Q: What does r2SCAN+rVV10 give for glycine silver nitrate (C2H5AgN2O5) [P21/c]?
A: The hole mass (at 3° from a) is 1.2 m_e and the hole mass (at 3° from the normal to the ab plane) is 8.6 m_e.

Task: estimate the r²SCAN result for kyawthuite (BiSbO$_4$).
Answer: hole mass (at 7° from c) 1.3 m_e, hole mass (along b) 3.4 m_e and hole mass (at 7° from the normal to the bc plane) 10 m_e

Q: What does r²SCAN give for SmPO4 [P21/c]?
A: The hole mass (along b) is 2.3 m_e, the hole mass (at 11° from c) is 7.6 m_e and the hole mass (at 11° from the normal to the bc plane) is 9.8 m_e.

Task: estimate the r2SCAN+rVV10 result for C$_{13}$H$_{13}$NO [P$\bar{1}$].
Answer: hole mass (at 7° from b) 2.5 m_e, hole mass (at 9° from the normal to the ab plane) 3.5 m_e and hole mass (at 7° from a) 26 m_e

Q: What does r²SCAN give for SrCuScSeS$_2$ [Cmcm]?
A: The hole mass (along a) is 0.38 m_e, the hole mass (along c) is 0.97 m_e and the hole mass (along b) is 4.5 m_e.

Task: estimate the r2SCAN+rVV10 result for MgBr$_2$·9H$_2$O [C2/c].
Answer: hole mass (along b) 28 m_e and hole mass (at 4° from a) 48 m_e

Q: What does r2SCAN+rVV10 give for C$_{11}$H$_{13}$CuNO$_6$ [P2$_1$]?
A: The hole mass (at 27° from [101]) is 12 m_e, the hole mass (at 10° from [10−1]) is 23 m_e and the hole mass (along b) is 26 m_e.

Task: estimate the r²SCAN result for AcSc(PO$_4$)$_2$ [P$\bar{3}$m1].
Answer: hole mass (in the ab plane) 1.4 m_e

Task: estimate the r2SCAN+rVV10 result for C$_{14}$H$_{12}$CdN$_8$S$_2$ [C2/c].
Answer: hole mass (at 2° from the normal to the ab plane) 6.8 m_e, hole mass (along b) 15 m_e and hole mass (at 2° from a) 26 m_e

Q: What does r2SCAN+rVV10 give for (C$_6$H$_8$N$_4$)I$_2$ [C2/m]?
A: The hole mass (along b) is 6.6 m_e, the hole mass (at 16° from [101]) is 8.5 m_e and the hole mass (at 20° from c) is 13 m_e.

Q: What does r2SCAN+rVV10 give for C$_4$N$_5$S$_3$ [P$\bar{1}$]?
A: The hole mass (at 4° from [110]) is 2.2 m_e, the hole mass (at 27° from [1−11]) is 11 m_e and the hole mass (at 9° from [10−1]) is 18 m_e.

Q: What does r2SCAN+rVV10 give for Nb$_3$I$_7$Br [Cm]?
A: The hole mass (along a) is 1.5 m_e and the hole mass (along b) is 1.5 m_e.

Task: estimate the r2SCAN+rVV10 result for C$_{10}$H$_8$F$_2$O$_2$ [P$\bar{1}$].
Answer: hole mass (at 5° from [1−11]) 6.3 m_e, hole mass (at 19° from [110]) 23 m_e and hole mass (at 19° from [011]) 35 m_e

Task: estimate the r²SCAN result for Na$_2$SrP$_4$O$_{12}$ [P4/nbm].
Answer: hole mass (in the ab plane) 3.1 m_e and hole mass (along c) 2.0 m_e

Task: estimate the r2SCAN+rVV10 result for LaZnInSe$_3$ [Pnma].
Answer: hole mass (along b) 0.76 m_e, hole mass (along c) 0.82 m_e and hole mass (along a) 1.3 m_e

Q: What does r2SCAN+U give for FeGe$_2$O$_4$ [P4$_1$22]?
A: The hole mass (in the ab plane) is 1.1 m_e and the hole mass (along c) is 3.8 m_e.

Q: What does r2SCAN+rVV10 give for BaZrS$_3$ [Cc]?
A: The hole mass (along b) is 0.46 m_e, the hole mass (at 13° from a) is 1.0 m_e and the hole mass (at 13° from the normal to the ab plane) is 3.9 m_e.

Task: estimate the r2SCAN+U result for Cu$_2$Fe$_3$V(PO$_4$)$_6$ [P1].
Answer: hole mass (at 7° from b) 5.8 m_e and hole mass (at 15° from the normal to the bc plane) 17 m_e

Q: What does r2SCAN+rVV10 give for K$_2$Na$_3$GaBr$_6$ [C2/m]?
A: The hole mass (at 21° from c) is 1.0 m_e, the hole mass (at 9° from [101]) is 2.0 m_e and the hole mass (along b) is 2.7 m_e.

Task: estimate the r2SCAN+rVV10 result for TmInSnCl$_6$ [P312].
Answer: hole mass (in the ab plane) 1.3 m_e and hole mass (along c) 3.7 m_e

Q: What does r2SCAN+rVV10 give for KPbPS$_4$ [Pnma]?
A: The hole mass (along b) is 1.7 m_e, the hole mass (along c) is 5.0 m_e and the hole mass (along a) is 18 m_e.

Q: What does r²SCAN give for TiP$_2$O$_7$ [C2/c]?
A: The hole mass (at 7° from [10−1]) is 4.5 m_e, the hole mass (along b) is 4.8 m_e and the hole mass (at 11° from [101]) is 11 m_e.

Q: What does r2SCAN+rVV10 give for ZnIn$_2$SnSb$_4$ [I$\bar{4}$2m]?
A: The hole mass (in the ab plane) is 0.30 m_e and the hole mass (along c) is 0.31 m_e.

Task: estimate the r2SCAN+rVV10 result for K$_2$CdGeSe$_4$ [I$\bar{4}$2m].
Answer: hole mass (in the ab plane) 1.0 m_e and hole mass (along c) 1.4 m_e

Q: What does r²SCAN give for Rb2Pb4O7 [P-1]?
A: The hole mass (at 6° from the normal to the ac plane) is 0.81 m_e, the hole mass (at 6° from the normal to the ab plane) is 4.1 m_e and the hole mass (along a) is 6.7 m_e.

Q: What does r2SCAN+U give for Ra$_2$La$_2$NiW$_2$O$_{12}$ [R$\bar{3}$m]?
A: The hole mass (in the ab plane) is 1.4 m_e and the hole mass (along c) is 32 m_e.

Task: estimate the r²SCAN result for WCr$_2$Si$_6$ [C222].
Answer: hole mass (along c) 0.64 m_e, hole mass (along a) 0.91 m_e and hole mass (along b) 1.0 m_e

Task: estimate the r2SCAN+rVV10 result for GaPH$_4$Cl$_4$ [I4$_1$/a].
Answer: hole mass (in the ab plane) 4.5 m_e and hole mass (along c) 18 m_e

Q: What does r2SCAN+rVV10 give for SrCeAsP [R3m]?
A: The hole mass (in the ab plane) is 1.1 m_e and the hole mass (along c) is 1.6 m_e.

Q: What does r2SCAN+U give for Fe$_2$(HPO$_3$)$_3$ [P6$_3$/m]?
A: The hole mass (in the ab plane) is 18 m_e and the hole mass (along c) is 8.3 m_e.

Q: What does r2SCAN+rVV10 give for C22H20F12HgN4P2 [P-1]?
A: The hole mass (along [01−1]) is 0.62 m_e and the hole mass (at 9° from the normal to the bc plane) is 37 m_e.

Q: What does r²SCAN give for CeRuH$_6$ [R$\bar{3}$m]?
A: The hole mass (in the ab plane) is 2.9 m_e and the hole mass (along c) is 5.4 m_e.